Within r²SCAN+U, Mg30NiMnO32 in P4/mmm is found to have a 300 K effective density of valence-band states NV of 7.9e+20 per cm³, a splitting between the top valence band and the next same-spin band of 0.00 eV and an absolute energy difference between the majority- and minority-spin VBMs of 1.45 eV.